Co2GaIn in P4/mmm by r2SCAN → ratio of absorption cross-section to particle volume for a small sphere suspended in water at wavelengths of 400 to 700 nm 16 μm²/μm³, ratio of absorption cross-section to particle volume for a small sphere suspended in water at wavelengths of 700 to 1350 nm 5.8 μm²/μm³
Mg6ScZn6 in Immm by r2SCAN → ratio of absorption cross-section to particle volume for a small sphere suspended in water at wavelengths of 400 to 700 nm 8.4 μm²/μm³, ratio of absorption cross-section to particle volume for a small sphere suspended in water at wavelengths of 700 to 1350 nm 2.8 μm²/μm³
LaYZn2Ga2 in P3m1 by r2SCAN → ratio of absorption cross-section to particle volume for a small sphere suspended in water at wavelengths of 400 to 700 nm 16 μm²/μm³, ratio of absorption cross-section to particle volume for a small sphere suspended in water at wavelengths of 700 to 1350 nm 4.1 μm²/μm³
AgCuZn in C2/m by r2SCAN → ratio of absorption cross-section to particle volume for a small sphere suspended in water at wavelengths of 400 to 700 nm 27 μm²/μm³, ratio of absorption cross-section to particle volume for a small sphere suspended in water at wavelengths of 700 to 1350 nm 0.58 μm²/μm³
Sc4GaSnC2 in P-6m2 by r2SCAN → ratio of absorption cross-section to particle volume for a small sphere suspended in water at wavelengths of 400 to 700 nm 20 μm²/μm³, ratio of absorption cross-section to particle volume for a small sphere suspended in water at wavelengths of 700 to 1350 nm 5.6 μm²/μm³
PtRh3Sn2 in Pmc2_1 by r2SCAN → ratio of absorption cross-section to particle volume for a small sphere suspended in water at wavelengths of 400 to 700 nm 17 μm²/μm³, ratio of absorption cross-section to particle volume for a small sphere suspended in water at wavelengths of 700 to 1350 nm 4.1 μm²/μm³
AgPdSe3 in C2/m by r2SCAN → ratio of absorption cross-section to particle volume for a small sphere suspended in water at wavelengths of 400 to 700 nm 24 μm²/μm³, ratio of absorption cross-section to particle volume for a small sphere suspended in water at wavelengths of 700 to 1350 nm 5.3 μm²/μm³
MgSc2Sn2 in P4/mbm by r2SCAN → ratio of absorption cross-section to particle volume for a small sphere suspended in water at wavelengths of 400 to 700 nm 14 μm²/μm³, ratio of absorption cross-section to particle volume for a small sphere suspended in water at wavelengths of 700 to 1350 nm 5.0 μm²/μm³
Pd4BiAs in C2/c by r2SCAN → ratio of absorption cross-section to particle volume for a small sphere suspended in water at wavelengths of 400 to 700 nm 17 μm²/μm³, ratio of absorption cross-section to particle volume for a small sphere suspended in water at wavelengths of 700 to 1350 nm 5.7 μm²/μm³
CoRh3 in Pm-3m by r2SCAN → ratio of absorption cross-section to particle volume for a small sphere suspended in water at wavelengths of 400 to 700 nm 8.0 μm²/μm³, ratio of absorption cross-section to particle volume for a small sphere suspended in water at wavelengths of 700 to 1350 nm 1.9 μm²/μm³
La2NiRh in Fm-3m by r2SCAN → ratio of absorption cross-section to particle volume for a small sphere suspended in water at wavelengths of 400 to 700 nm 15 μm²/μm³, ratio of absorption cross-section to particle volume for a small sphere suspended in water at wavelengths of 700 to 1350 nm 5.2 μm²/μm³
Ag3In in Pmmn by r2SCAN → ratio of absorption cross-section to particle volume for a small sphere suspended in water at wavelengths of 400 to 700 nm 22 μm²/μm³, ratio of absorption cross-section to particle volume for a small sphere suspended in water at wavelengths of 700 to 1350 nm 1.3 μm²/μm³
AgAu3Cu in C2/m by r2SCAN → ratio of absorption cross-section to particle volume for a small sphere suspended in water at wavelengths of 400 to 700 nm 29 μm²/μm³, ratio of absorption cross-section to particle volume for a small sphere suspended in water at wavelengths of 700 to 1350 nm 1.8 μm²/μm³
AlMnNi2 in P4/mmm by r2SCAN → ratio of absorption cross-section to particle volume for a small sphere suspended in water at wavelengths of 400 to 700 nm 18 μm²/μm³, ratio of absorption cross-section to particle volume for a small sphere suspended in water at wavelengths of 700 to 1350 nm 6.7 μm²/μm³
Al3C4Y5 in P4/mbm by r2SCAN → ratio of absorption cross-section to particle volume for a small sphere suspended in water at wavelengths of 400 to 700 nm 14 μm²/μm³, ratio of absorption cross-section to particle volume for a small sphere suspended in water at wavelengths of 700 to 1350 nm 5.5 μm²/μm³
CoCrGaV in F-43m by r2SCAN → ratio of absorption cross-section to particle volume for a small sphere suspended in water at wavelengths of 400 to 700 nm 7.7 μm²/μm³, ratio of absorption cross-section to particle volume for a small sphere suspended in water at wavelengths of 700 to 1350 nm 3.2 μm²/μm³
AlCuHf4N2 in P-6m2 by r2SCAN → ratio of absorption cross-section to particle volume for a small sphere suspended in water at wavelengths of 400 to 700 nm 15 μm²/μm³, ratio of absorption cross-section to particle volume for a small sphere suspended in water at wavelengths of 700 to 1350 nm 4.4 μm²/μm³
La2LuS3 in P-3m1 by r2SCAN → ratio of absorption cross-section to particle volume for a small sphere suspended in water at wavelengths of 400 to 700 nm 52 μm²/μm³, ratio of absorption cross-section to particle volume for a small sphere suspended in water at wavelengths of 700 to 1350 nm 6.4 μm²/μm³
GaGeRh2Sr in P4/nmm by r2SCAN → ratio of absorption cross-section to particle volume for a small sphere suspended in water at wavelengths of 400 to 700 nm 21 μm²/μm³, ratio of absorption cross-section to particle volume for a small sphere suspended in water at wavelengths of 700 to 1350 nm 5.2 μm²/μm³
As2GePd6 in P-62m by r2SCAN → ratio of absorption cross-section to particle volume for a small sphere suspended in water at wavelengths of 400 to 700 nm 16 μm²/μm³, ratio of absorption cross-section to particle volume for a small sphere suspended in water at wavelengths of 700 to 1350 nm 5.0 μm²/μm³
AuCa4Ir in C2/c by r2SCAN → ratio of absorption cross-section to particle volume for a small sphere suspended in water at wavelengths of 400 to 700 nm 34 μm²/μm³, ratio of absorption cross-section to particle volume for a small sphere suspended in water at wavelengths of 700 to 1350 nm 6.6 μm²/μm³
CaMg2Pd4Sc in R-3m by r2SCAN → ratio of absorption cross-section to particle volume for a small sphere suspended in water at wavelengths of 400 to 700 nm 34 μm²/μm³, ratio of absorption cross-section to particle volume for a small sphere suspended in water at wavelengths of 700 to 1350 nm 3.9 μm²/μm³
AlCaGa2Pd4 in R-3m by r2SCAN → ratio of absorption cross-section to particle volume for a small sphere suspended in water at wavelengths of 400 to 700 nm 34 μm²/μm³, ratio of absorption cross-section to particle volume for a small sphere suspended in water at wavelengths of 700 to 1350 nm 4.3 μm²/μm³
Cu4Ga2Zn3 in R-3m by r2SCAN → ratio of absorption cross-section to particle volume for a small sphere suspended in water at wavelengths of 400 to 700 nm 17 μm²/μm³, ratio of absorption cross-section to particle volume for a small sphere suspended in water at wavelengths of 700 to 1350 nm 2.9 μm²/μm³